formula; symmetry; case; functional; result
HfTi5N6; C2/m; (131) surface; the study of adsorption in HSE06+D4 (starting from r2SCAN's structures); "adsorption energy of H by HSE06+D4 -0.38 eV; adsorption energy of Cl by HSE06+D4 -2.50 eV; adsorption energy of H less that of Cl by HSE06+D4 2.12 eV"
Hf6In2N; P-3m1, trigonal; (10-10) facet; the study of adsorption in HSE06+D4 (starting from r2SCAN's structures); "adsorption energy of H by HSE06+D4 -1.20 eV; adsorption energy of N by HSE06+D4 -3.19 eV; adsorption energy of H less that of N by HSE06+D4 1.98 eV"
SrAg2Au4; I4/mmm, tetragonal; (110) facet; the study of adsorption in HSE06+D4 (starting from r2SCAN's structures); "adsorption energy of H by HSE06+D4 -0.13 eV; adsorption energy of Cl by HSE06+D4 -1.55 eV; adsorption energy of H less that of Cl by HSE06+D4 1.42 eV"
Mn5O8; C2/m, monoclinic; (100) facet, slab: large; the study of adsorption in HSE06+D4 (starting from r2SCAN's structures); adsorption energy of H by HSE06+D4 0.00 eV
SrLaPtAs2; C2/m, monoclinic; (001) facet; the study of adsorption in HSE06+D4 (starting from r2SCAN's structures); "adsorption energy of H by HSE06+D4 0.24 eV; adsorption energy of S by HSE06+D4 -1.561 eV; adsorption energy of H less that of S by HSE06+D4 1.80 eV"
Ti3Si; P42/n, tetragonal; (110) facet; the study of adsorption in HSE06+D4 (starting from r2SCAN's structures); "adsorption energy of H by HSE06+D4 -1.40 eV; adsorption energy of N by HSE06+D4 -3.43 eV; adsorption energy of H less that of N by HSE06+D4 2.03 eV"